DFT results

Task: estimate the r2SCAN meta-GGA result for Pd12Mn3Mo (space group P4/mmm).
Answer: cell volume per atom 15 Å³ per atom